Computed values

Formula  Space group  Functional  Remark  Result
Gd4GaSbS9  No. 41  r2SCAN  -  Weiss temperature -9.5 K
Gd2YNi3Al3  No. 38  r2SCAN  -  nickel 3d occupation number per atom 8.9; Ni 3d-band center vs. E_F (occupied states) -1.92 eV; aluminum 3p occupation number per atom 2.3; Al 3p-band center vs. E_F (occupied states) -2.60 eV
Sr3In5  Cmcm  r2SCAN + spin-orbit coupling  The undoped crystal's own electrons and holes change the coefficient by 10 μV/K or more up to 10²¹ per cm³ at 300 K, up to 10²¹ at 600 K and up to 10²¹ at 900 K, and the second set's often at heavier doping and lower temperature too. Those values hang on the overlap, and on giving electrons and holes the same relaxation time. r2SCAN can close a real gap. HSE06 gives these bands no gap  Seebeck tensor component S_cc at 300 K without doping 15 μV K⁻¹; Seebeck tensor component S_cc at 600 K without doping 28 μV K⁻¹; Seebeck tensor component S_cc at 900 K without doping 38 μV K⁻¹
BaLa2Ir  No. 166  r2SCAN  -  Ba quadrupolar asymmetry parameter η_Q 0.00; electric field gradient V_zz at La 3.79 ×10²¹ V/m²; La quadrupolar asymmetry parameter η_Q 0.00